DFT results

According to MACE-MPA-0 (machine-learned potential), Si5C2Ge3 in R3m has a unit-cell volume (hexagonal axes) of 500.8 Å³ and a number of formula units Z of 3.

According to r2SCAN meta-GGA, HI₃Rb₄ in #221 has a unit-cell volume of 383.0 Å³ and a number of atoms in the cell of 8.